[r2SCAN] Cu2In (#227): E above hull = 3 meV per atom, cohesive energy Ec = 3.43 eV/atom, D(EF) = 0.22 per eV per atom, band-structure Sommerfeld coefficient γ_band = 1.56 mJ/(mol K²), D_calc = 9.17 g/cc